{"formula": "amorphous TeO2", "case": "F on O's site", "xc": "HSE06", "remark": "this method failed its lab check; a learned potential made the glass", "standard deviation over sites of the transition level above valence band (+1/0) [eV]": 0.33}
{"formula": "CsNa2InBr6", "sg": "R3, #146", "xc": "r2SCAN+rVV10", "mean electron mass [electron masses]": 0.82}
{"formula": "Na2ZnS2", "sg": "Ibam, #72", "case": "V_S[0] center, sulfur-rich environment", "xc": "r2SCAN", "defect formation energy [eV]": 3.4}
{"formula": "Zn2BrCl3", "sg": "Pmm2", "xc": "r2SCAN+SOC", "valence spin splitting [meV]": 1, "conduction spin splitting [meV]": 0.00, "conduction spin splitting coefficient α [eV Å]": 0.06}
{"formula": "La4RuZn3", "sg": "Pmm2", "xc": "HSE06", "density of states within about 0.2 eV of the Fermi level [states/eV per atom]": 0.803}
{"formula": "Ti3Rh2Si3", "sg": "Cmcm, #63", "xc": "r2SCAN", "states at the Fermi level [per eV per atom]": 0.66}
{"formula": "BaMgSiS4", "sg": "P2_1/m, #11", "case": "hole transport", "xc": "r2SCAN+SOC", "highest power factor over relaxation time (300 K) [×10¹⁰ W/(m K² s)]": 13, "highest power factor over relaxation time (600 K) [×10¹⁰ W/(m K² s)]": 23, "highest power factor over relaxation time (900 K) [×10¹⁰ W/(m K² s)]": 28}
{"formula": "Cu4In3AlSe8", "sg": "P1", "case": "holes", "xc": "r2SCAN+SOC", "remark": "The undoped crystal's own electrons and holes change the coefficient by 10 μV/K or more up to 10¹⁹ per cm³ at 600 K and up to 10²⁰ at 900 K, and the second set's often at heavier doping and lower temperature too. Those values, of which some even have their sign reversed, hang on the gap, and on giving electrons and holes the same relaxation time. r2SCAN usually makes a gap too narrow. HSE06 gives these bands a gap of 1.01 eV", "highest power factor over relaxation time (300 K) [×10¹⁰ W/(m K² s)]": 12, "highest power factor over relaxation time (600 K) [×10¹⁰ W/(m K² s)]": 30, "highest power factor over relaxation time (900 K) [×10¹⁰ W/(m K² s)]": 41}